DFT results

Ti5ZnSb3 [P63/mcm] by r2SCAN -> calculated density 6.99 g cm⁻³, ΔE vs. competing phases -61 meV/atom, cohesive energy 4.19 eV/atom, D(E_F) 0.46 per eV per atom
Sr2SiS4 [#4] by PBE -> calculated density 3.11 g cm⁻³, ΔE vs. competing phases -59 meV/atom, cohesive energy 4.45 eV/atom; vs experimental value: Sr2SiS4 (monoclinic, P21/m): density = 3.23 g/cm³ (X-ray density)
LiPO3 [#144] by r²SCAN+rVV10 -> calculated density 2.29 g cm⁻³, cohesive energy 5.20 eV/atom; vs experimental value: LiPO3 (monoclinic, P2/c): density = 2.461 g/cm³
double perovskite Cs2NaInF6 by r²SCAN+rVV10 -> calculated density 5.02 g cm⁻³, ΔE vs. competing phases -48 meV/atom, cohesive energy 4.14 eV/atom; vs experimental value: density = 4.87 g/cm³ (K2NaCrF6 type, X-ray density)
YAlN2 [#129] by r2SCAN -> calculated density 4.981 g cm⁻³, mean nearest-neighbour distance 1.985 Å, a-axis lattice constant 3.325 Å, lattice constant c 8.678 Å, average distance from the Y site to its 6 nearest neighbors 2.366 Å
TiVN2 [#166] by r2SCAN -> calculated density 5.68 g cm⁻³, cohesive energy 6.35 eV/atom, D(E_F) 0.118 per eV per atom
orthorhombic NaOH by r2SCAN -> calculated density 2.11 g cm⁻³, ΔE vs. competing phases 9 meV/atom, cohesive energy 3.52 eV/atom; vs experimental value: density = 2.03 g/cm³, cohesive energy = 999.75 kJ/mol (enthalpy of atomisation at 298.15 K)
SrAl4S7 [#173] by r2SCAN -> calculated density 2.56 g cm⁻³, ΔE vs. competing phases 78 meV/atom, cohesive energy 4.50 eV/atom
SrCo2O4 [Ama2] by r²SCAN+U -> calculated density 4.49 g cm⁻³
PdF3 [R-3] by PBE -> calculated density 4.84 g cm⁻³, ΔE vs. competing phases -105 meV/atom, cohesive energy 3.06 eV/atom
alpha-VO(SO4) by r²SCAN+rVV10 -> calculated density 3.62 g cm⁻³, ΔE vs. competing phases 11 meV/atom, cohesive energy 5.14 eV/atom; vs experimental value: density = 3.36 g/cm³ (α, powder, X-ray density)
As2Se3 [#164] by r²SCAN+rVV10 -> calculated density 5.50 g cm⁻³, cohesive energy 2.94 eV/atom; vs experimental value: As2Se3 (amorphous): density = 4.56 g/cm³; As2Se3 (phase not stated): cohesive energy = 2.93 eV per atom (heats of formation)
Li2InGaS4 [#7] by r2SCAN -> calculated density 3.16 g cm⁻³, ΔE vs. competing phases 0 meV/atom, cohesive energy 3.69 eV/atom
HfRuGe [#189] by r2SCAN -> calculated density 12.04 g cm⁻³, cohesive energy 6.31 eV/atom, D(E_F) 0.357 per eV per atom
KZnP [#194] by r²SCAN+rVV10 -> calculated density 3.16 g cm⁻³, ΔE vs. competing phases -103 meV/atom, cohesive energy 2.63 eV/atom
Fr7Fe2Cl11 [#12] by r²SCAN+U+rVV10 -> calculated density 5.17 g cm⁻³, ΔE vs. competing phases 43 meV/atom
LiPtBi [#216] by r²SCAN+rVV10 -> calculated density 10.91 g cm⁻³, ΔE vs. competing phases 40 meV/atom, cohesive energy 3.86 eV/atom, D(E_F) 0.45 per eV per atom
CsGaCl4 [#31] by optB86b-vdW -> calculated density 2.86 g cm⁻³
Ba2SrTeO6 [#87] by r2SCAN -> calculated density 6.12 g cm⁻³, ΔE vs. competing phases -55 meV/atom, cohesive energy 5.08 eV/atom
K2AgF6 [C2/m] by r2SCAN -> calculated density 3.72 g cm⁻³, ΔE vs. competing phases -46 meV/atom, cohesive energy 3.11 eV/atom
CaSiAsBr3 [#156] by r²SCAN+D3 -> calculated density 3.70 g cm⁻³, ΔE vs. competing phases 76 meV/atom
BiGe2GaSe5 [#156] by rVV10 -> calculated density 6.012 g cm⁻³, mean nearest-neighbour distance 2.795 Å, a-axis lattice constant 4.034 Å, lattice constant c 16.05 Å, average distance from the Bi site to its 6 nearest neighbors 2.998 Å
GaVMo2O6 [#146] by r²SCAN+U+rVV10 -> calculated density 6.23 g cm⁻³, ΔE vs. competing phases 17 meV/atom
Ca3IrC [#71] by r²SCAN+rVV10 -> calculated density 3.77 g cm⁻³, cohesive energy 4.61 eV/atom, D(E_F) 0.673 per eV per atom